| Compound | Symmetry | Method | Average distance from Mo to its 4 nearest neighbors [angstrom] |
|---|---|---|---|
| Mo2WN6 | C222 | r²SCAN | 1.836 |